Calculated properties

[DFT (r2SCAN)] Sc2RhAl (space group P4/mmm): E_f = -0.76 eV/atom
[DFT (r2SCAN)] CoNiP (space group P4/nmm): real part of the dielectric function at 633 nm = 0.26, imaginary permittivity ε″ at 633 nm = 21
[DFT-PBEsol] YGa3 (space group Pm-3m), -1% biaxial strain in the (001) plane: mean atomic volume = 18.3 Å³ per atom
[r2SCAN+rVV10] Cs2SnSb2 (space group Ibam): energy above the ground-state hull = 0.0 meV atom⁻¹, cohesive energy = 2.65 eV/atom, mass per unit volume = 4.49 g/cm^3, energy of formation including the spin-orbit interaction = -0.525 eV/atom
[DFT (r2SCAN)] GaAlP2 (space group R3m), neutral Ga vacancy, Ga-rich: formation energy = 4.96 eV
[DFT (r2SCAN)] Cs2NaAgF6 (space group Fm-3m), at 300 K: heat-carrier mean free path (median) = 20 nm, thermal-conductivity-weighted median phonon group velocity = 2.0 km/s, median relaxation time τ of the heat carriers = 9.1 ps
[DFT (r2SCAN)] In5Ge (space group Cmmm): distance between the nearest indium and germanium atoms = 3.03 Å, In–In nearest-neighbor distance = 3.13 Å
[r2SCAN+rVV10] Tl2MnNpTe4 (space group P2/m): mean atomic volume = 32.4 Å³ per atom
[DFT-PBEsol] TiFe2Sn (space group P4/mmm): mass per unit volume = 8.672 g/cm^3, mean NN distance = 2.588 Å, cell length a = 4.159 Å, lattice parameter c = 3.080 Å, average distance from the Sn site to its 8 nearest neighbors = 2.588 Å
[r2SCAN+rVV10 with HSE06 band edges] cubic ScNiSb (110) covered by orthorhombic SrZrO3 (001): Ev(SrZrO3) - Ev(ScNiSb) = -4.03 eV, Ec(SrZrO3) - Ec(ScNiSb) = 0.917 eV
[r2SCAN with HSE06 band edges] Cu3P4S3Br3 (space group Pnma), interstitial H, in the growth that favours it most: E_f(q = +1, EF = E_VBM) = 0.69 eV, E_f(q = 0, EF = E_VBM) = 1.45 eV, E_f(q = -1, EF = E_VBM) = 3.07 eV
[SevenNet-l3i5 (machine-learned potential)] Cr2InB2 (space group Cmmm), +3% uniaxial strain along [010]: min. optical phonon freq. at Γ (imag. as negative) = 67.14 cm-1
[r2SCAN+U] CuGaAlO4 (space group P4122): total magnetic moment per atom = 0.00 Bohr magnetons per atom
[hybrid DFT (HSE06)] RbVBP2O8(OH) (space group P21/c): max abs(m) in V atomic spheres = 1.54 μ_B
[r2SCAN with spin–orbit coupling] CrFe2Ni (space group I-4m2): magnetocrystalline anisotropy constant = -0.92 MJ/m³, magneto-crystalline anisotropy energy E_MCA = -0.090 meV per magnetic atom, spin magnetisation = 0.74 T
[r2SCAN with HSE06 band edges] V2O3(SeO4)2 (space group C2/c), O vacancy, site 8f at 0.15 0.12 0.91 (remark: further charges may be stable): ZPL of the conduction-band-to-defect transition (initial charge state +1) = 2.15 eV, structural relaxation energy after a defect of charge +1 captures an electron = 0.94 eV, mean phonon energy Eph for capture of an electron by the +1 charge state = 64 meV, Huang–Rhys factor (lower bound) for electron capture in the +1 charge state = 14.7
[DFT (r2SCAN)] AlTi7N8 (space group Fm-3m), neutral Ti vacancy, site 4b at 0.5 0.5 0.5, Ti-rich: formation energy = 2.34 eV
[r2SCAN+U] Co3Cr4(PO4)6 (space group P-1), at 600 K: lattice contribution to the thermal conductivity = 3.2 W/mK, isotopically pure lattice thermal conductivity = 3.2 W/mK, lattice thermal conductivity of a polycrystal with 100 nm grains = 2.6 W/mK, thermal diffusivity of the lattice = 0.97 mm²/s, constant-volume heat capacity = 3.31 MJ/(m³ K), heat-capacity-weighted relative anharmonic linewidth (% of phonon frequency) = 3.0
[r2SCAN+U shifted to the HSE06 gap] Li3MnV(P2O7)2 (space group P1): threshold energy for direct absorption of 1 per micrometer = 3.46 eV, calculated absorption onset relative to the band gap = 0.16 eV, threshold energy for direct absorption of 10 per micrometer = 6.28 eV, linear absorption coefficient (direct transitions, 589 nm) = 0.00 per μm, photovoltaic efficiency limit of a 0.5 μm film from direct optical transitions = 1.6 %
[hybrid DFT (HSE06)] CaLa2CrO6 (space group P-1): high-frequency relative permittivity = 4.71, RI = 2.17, linear birefringence = 0.098, sub-bandgap reflectance = 0.136, αe = 17.4 Å³ per formula unit
[DFT (r2SCAN)] CaHfN2 (space group R-3m): electron DOS effective mass = 0.84 m_0, conduction-band effective DOS at room temperature = 1.9e+19 cm^-3, ΔE to next CB = 4.69 eV, hole mass = 0.51 m_0, effective hole mass for density of states calculations = 0.87 m_0, effective density of states at the valence band edge at room temperature = 2e+19 cm^-3
[hybrid DFT (HSE06)] In3GaSeS3 (space group Pm), -3% biaxial strain in the (001) plane, other dimensions held: calculated direct gap Eg,dir = 2.582 eV, strain energy = 7.087 meV atom⁻¹, ⟨σ∥⟩ (tension positive) = -1.608 GPa
[r2SCAN+rVV10] K2O2 (space group Cmce): E_f = -1.23 eV/atom; vs experiment: formation enthalpy -494.1 kJ/mol (298.15 K)
[DFT (r2SCAN)] Co3Cu5 (space group R-3m): modulus of rigidity (G) = 73 GPa, Young's modulus (Y) = 193 GPa
[DFT (r2SCAN)] Sr6HfO8 (space group Fm-3m), at 300 K: third-order force as a percentage of the second-order force for classical thermal displacements = 16, Γ_4ph as a percentage of Γ_total for heat-carrying phonons = 5, percentage of κ_lat carried by phonon coherences = 7
[r2SCAN+rVV10] tetragonal Ti5Si4 (001)/α-Al (111): work of separation = 2.83 J/m^2, minimum atom–atom distance between film and substrate = 2.48 Å, contact potential difference Φ(Ti5Si4) − Φ(Al) = -0.101 eV
[DFT (r2SCAN)] Na2CdSnS4 (space group I-4): total magnetic moment per atom = 0.00 Bohr magnetons per atom
[r2SCAN+U] V3Mo(PO4)6 (space group P1): C11 = 132 GPa, C12 = 18.0 GPa, C13 = 45.6 GPa, C22 = 128 GPa, C23 = 44.0 GPa, C33 = 86.6 GPa
[DFT (r2SCAN)] ScIn2AlN4 (space group Cmmm), at 3 GPa: mean atomic volume = 11.2 Å³ per atom
[DFT (r2SCAN)] 4H-BaRhO3 (space group P63/mmc): free-carrier plasma energy without interband screening = 1.45 eV, fraction of incident sunlight absorbed by an opaque specimen = 78 %, fraction of daylight transmitted by a 10-nm-thick film = 68 %, average imaginary part of the interband relative permittivity (800–2500 nm) = 3.8
[DFT (r2SCAN)] RuRhNi2Al4 (space group P4/mmm), Cu-on-Ru substitution, 1 in 4: ΔE_sub = 1.05 eV
[r2SCAN+rVV10] CsLa7Al4Ge4As2Te2 (space group R-3m): total magnetic moment per atom = 0.00 Bohr magnetons per atom